Crystal  Symmetry  System  Method  E_A − E_VBM of the defect (HSE06) [eV]  HSE06-calculated depth ΔE of the deepest defect level from the closer of E_c and E_v [eV]
P4S6  P2_1/c, monoclinic  Bi atom occupying a P lattice site  the study of a defect in HSE06 (with r2SCAN+rVV10's lattice and size correction)  2.53  0.54